Computed values

crystal & symmetry & functional & result \\
\hline
BiInTi4 & Cmmm & DFT (r2SCAN) & sizes of spin moments (with spin-orbit coupling, Ti) 0.66 μB \\
Pu4KBr8 & R-3m & r2SCAN+rVV10 & sizes of spin moments (with spin-orbit coupling, Pu) 5.15 μB \\